{"compound": "SbF3", "space_group": "Ama2", "method": "rev-vdW-DF2", "conventional cell volume (16 atoms) [Å³]": 259.8}
{"compound": "CuAl3", "space_group": "Pmmn", "method": "PET-OMAD-S (machine-learned potential)", "conventional cell volume [Å³]": 117.6, "number of atoms in the cell": 8}
{"compound": "LuCrO₃", "space_group": "R-3", "method": "r2SCAN+U", "conventional cell volume (hexagonal axes) [Å³]": 347.7, "number of formula units Z": 6}
{"compound": "LaAuCuPt", "space_group": "Cmc2₁", "method": "PET-MAD-S 1.6 (machine-learned potential)", "conventional cell volume [Å³]": 321.5, "number of atoms in the cell": 16}
{"compound": "Na₂HgSiSeTe₃", "space_group": "Cm", "method": "DFT-r2SCAN", "conventional cell volume (Z = 2) [Å³]": 497.0, "volume per atom [Å³]": 31.06}
{"compound": "Pt", "space_group": "R-3m", "method": "DFT-PBEsol", "conventional cell volume (hexagonal axes, 9 atoms) [Å³]": 135.8}
{"compound": "Cu₂InAlO₄", "space_group": "C2/m", "method": "DFT-PBEsol", "conventional cell volume [Å³]": 187.8, "number of atoms in the cell": 16}
{"compound": "LiC₂N₃", "space_group": "Cmcm", "method": "PET-MAD-S 1.6+D3(BJ) (machine-learned potential)", "conventional cell volume (Z = 4) [Å³]": 267.0}
{"compound": "TiVSi2", "space_group": "P4/mmm", "method": "MACE-MPA-0 (machine-learned potential)", "conventional cell volume [Å³]": 60.04, "number of atoms in the cell": 4}
{"compound": "Sr₂CrRuO₆", "space_group": "Cmc2₁", "method": "DFT-r2SCAN", "conventional cell volume [Å³]": 492.4, "number of atoms in the cell": 40, "volume per atom [Å³]": 12.31}
{"compound": "Mg₂CuNiGe₂", "space_group": "Ibam", "method": "MACE-MPA-0 (machine-learned potential)", "conventional cell volume (24 atoms) [Å³]": 392.4}
{"compound": "Zn₃HgS₄", "space_group": "P-43m", "method": "PET-OMat-S (machine-learned potential)", "conventional cell volume [Å³]": 173.9, "number of formula units Z": 1, "volume per atom [Å³]": 21.73}